Computed values

According to r2SCAN+rVV10, Ag3K4Br10 (I4/mmm) has a resistivity times mean free path along worst axis of 870 ×10⁻¹⁶ Ω m².

According to DFT-LDA, Ca3PBr3 (Pm-3m) (uniaxial [001] strain of -1.5%) (remark: doubtful) has a mean electronic relative permittivity of 5.570 and a long-wavelength refractive index (mean over directions) of 2.360.

According to MACE-MPA-0 (machine-learned potential), GaInPSb (P3m1) (remark: without LO-TO splitting) has a top optical phonon of 316 cm⁻¹.

According to r2SCAN+U, HfCo2ZnO6 (C2/m) has an energy of formation of -1.88 eV per atom.

According to r2SCAN meta-GGA, Hf3Ni2Zn3 (P-62m) has a quadrupole coupling size (Ni) of 18.2 MHz, a highest NQR line (Ni) of 9.09 MHz, a field gradient Vzz (Zn) of -4.23 ×10²¹ V/m², a field gradient's asymmetry (Zn) of 0.98, a quadrupole coupling size (Zn) of 12.5 MHz and a highest NQR line (Zn) of 3.31 MHz.

At the r2SCAN+rVV10 level, Ti2SSeTe2 (P3m1) ((0001)-plane biaxial strain: -3.6%) shows a strain normal to the (0001) plane of 1.950 %.

According to r2SCAN+rVV10, Cs2MgZnP2 (Ibam) has a hole mass (along c) of 0.50 m_e, a hole mass (along a) of 0.56 m_e and a hole mass (along b) of 29 m_e.

According to r2SCAN meta-GGA, Ti3RhN (Pm-3m) has an interband ε2 (3 eV) of 21 and an interband ε2 (5 eV) of 8.9.